Simulation summary

Task: estimate the r2SCAN result for tetragonal aluminium telluride (I41md, no. 109).
Answer: unit-cell volume (20 atoms) 717.8 Å³

Q: What does r2SCAN give for orthorhombic ordered Mg0.5Zn0.5Al (Pnma, no. 62)?
A: The unit-cell volume is 561.0 Å³ and the number of atoms in the cell is 32.

Q: What does r2SCAN give for hexagonal Pd2Co3In3 (P-62m, no. 189)?
A: The unit-cell volume (8 atoms) is 133.5 Å³.

Q: What does PET-OMat-S (machine-learned potential) give for tetragonal CaHfSb (P4/nmm, no. 129)?
A: The unit-cell volume (6 atoms) is 158.2 Å³.

Task: estimate the SevenNet-l3i5 (machine-learned potential) result for orthorhombic Ti6W3NiPd2 (Immm, no. 71).
Answer: unit-cell volume 370.7 Å³, number of atoms in the cell 24 and volume per atom 15.45 Å³

Task: estimate the PBEsol result for orthorhombic ZrTaTi2Si4 (Pmm2, no. 25).
Answer: unit-cell volume (8 atoms) 122.7 Å³

Q: What does HSE06 give for trigonal Pb3S2Se (P-3m1, no. 164)?
A: The unit-cell volume (6 atoms) is 164.6 Å³.

Task: estimate the WC result for trigonal NaBaLaBr6 (P3, no. 143).
Answer: unit-cell volume 266.9 Å³, number of formula units Z 1 and volume per atom 29.65 Å³

Q: What does r2SCAN give for monoclinic NaAg2F6 (C2/c, no. 15)?
A: The unit-cell volume (36 atoms) is 482.4 Å³ and the volume per atom is 13.40 Å³.

Q: What does PET-OMAD-S (machine-learned potential) give for monoclinic Sn2GeN4 (P21/m, no. 11)?
A: The unit-cell volume is 212.2 Å³ and the number of formula units Z is 2.

Q: What does LDA give for cubic MgIn2ZnF6 (Fm-3m, no. 225)?
A: The unit-cell volume is 526.9 Å³ and the number of atoms in the cell is 40.

Q: What does Stillinger-Weber (force field) give for rhombohedral CdZn5Te6 (R3m, no. 160)?
A: The unit-cell volume (hexagonal axes, Z = 3) is 1053 Å³.

Task: estimate the r2SCAN result for RbGeH3 (Pnma).
Answer: unit-cell volume (20 atoms) 373.4 Å³ and volume per atom 18.67 Å³

Q: What does PET-OMat-S (machine-learned potential) give for Heusler Co2MnGa (Fm-3m, no. 225)?
A: The unit-cell volume (16 atoms) is 184.3 Å³.

Q: What does r2SCAN give for CsSc26C20 (Fm-3m)?
A: The unit-cell volume is 2841 Å³ and the number of formula units Z is 4.

Q: What does MACE-MPA-0 (machine-learned potential) give for GeSb2Se4 (I-4m2)?
A: The unit-cell volume is 371.1 Å³ and the number of atoms in the cell is 14.

Task: estimate the PBE result for monoclinic Si11C (Pm, no. 6).
Answer: unit-cell volume 222.5 Å³ and number of atoms in the cell 12

Q: What does PBEsol give for cubic Nb7W (Im-3m, no. 229)?
A: The unit-cell volume (16 atoms) is 275.2 Å³.

Task: estimate the r2SCAN+rVV10 result for orthorhombic Rb2SnAs2 (Ibam, no. 72).
Answer: unit-cell volume (20 atoms) 718.0 Å³

Q: What does HSE06 give for orthorhombic KNa4Cl5 (Immm, no. 71)?
A: The unit-cell volume is 491.3 Å³ and the number of formula units Z is 2.

Task: estimate the r2SCAN+rVV10 result for monoclinic Mg2ZnTe3 (Cc, no. 9).
Answer: unit-cell volume 758.6 Å³ and number of atoms in the cell 24

Task: estimate the LDA result for PbZn6S7 (R3m).
Answer: unit-cell volume (hexagonal axes) 844.1 Å³ and number of atoms in the cell 42

Task: estimate the BLYP+D3(BJ) result for Li3PS4 (I-42m).
Answer: unit-cell volume (16 atoms) 290.5 Å³

Task: estimate the LDA result for orthorhombic Rb3Ti3O(PO4)3(P2O7) (Pca21, no. 29).
Answer: unit-cell volume 1658 Å³, number of atoms in the cell 124 and volume per atom 13.37 Å³

Task: estimate the PW91 result for cubic niobium metal (Fm-3m, no. 225).
Answer: unit-cell volume 74.64 Å³ and number of atoms in the cell 4

Task: estimate the r2SCAN+U result for Mg2MnSbO6 (P1).
Answer: unit-cell volume (10 atoms) 106.1 Å³

Task: estimate the r2SCAN result for orthorhombic Ir3Pd5 (Cmmm, no. 65).
Answer: unit-cell volume (Z = 2) 234.3 Å³

Task: estimate the PET-OMAD-S (machine-learned potential) result for tetragonal AgGeAs (P42/mmc, no. 131).
Answer: unit-cell volume (Z = 2) 131.8 Å³

Task: estimate the r2SCAN result for orthorhombic MnIrPt14 (Amm2, no. 38).
Answer: unit-cell volume (Z = 2) 486.1 Å³ and volume per atom 15.19 Å³

Task: estimate the HSE12s result for Mo2SiP (P4mm).
Answer: unit-cell volume (4 atoms) 53.92 Å³

Task: estimate the revPBE result for cubic LaAgO3 (Pm-3m, no. 221).
Answer: unit-cell volume (5 atoms) 71.00 Å³

Q: What does r2SCAN+rVV10 give for triclinic Ca6TeI10 (P-1, no. 2)?
A: The unit-cell volume is 677.5 Å³ and the number of formula units Z is 1.